Computed values

r2SCAN+rVV10 gives tetragonal RbAuCl₃ (space group I4/mmm) a volume of the unit cell (20 atoms) of 559.6 Å³.
r2SCAN+rVV10 predicts that LiBa2AuSb2 (space group P-6m2) has a volume of the unit cell (6 atoms) of 185.9 Å³.
HSE06+D3 predicts that HHgCl3 (space group P-1) has a volume of the unit cell (10 atoms) of 271.9 Å³.
r2SCAN meta-GGA gives K2HfF4Br2 (space group C2/m) a volume of the unit cell (18 atoms) of 481.3 Å³ and a volume per atom of 26.74 Å³.
optPBE-vdW predicts that Co3Zn (space group R-3m) has a volume of the unit cell (hexagonal axes) of 139.2 Å³ and a number of atoms in the cell of 12.
DFT-LDA predicts that tetragonal Ti₂TaSi₂ (space group P4/mbm) has a volume of the unit cell of 145.8 Å³ and a number of formula units Z of 2.
DFT (PBEsol) predicts that orthorhombic LaGeNO₂ (space group Imma) has a volume of the unit cell of 229.8 Å³ and a number of formula units Z of 4.
r2SCAN meta-GGA predicts that trigonal Ba₃Sc₂TaO₉ (space group P3̄m1) has a volume of the unit cell of 212.8 Å³ and a number of formula units Z of 1.
r2SCAN meta-GGA predicts that tetragonal BaSrO₂ (space group P4/nmm) has a volume of the unit cell of 309.6 Å³, a number of atoms in the cell of 16 and a volume per atom of 19.35 Å³.
r2SCAN meta-GGA gives cubic Au (space group Im3̄m) a volume of the unit cell (2 atoms) of 35.29 Å³ and a volume per atom of 17.64 Å³.
DFT (PBE) predicts that cubic YPt₂Al (space group Fm3̄m) has a volume of the unit cell (Z = 4) of 291.7 Å³.
DFT (PBEsol) predicts that orthorhombic YZrCu₂ (space group Amm2) has a volume of the unit cell of 149.3 Å³ and a number of formula units Z of 2.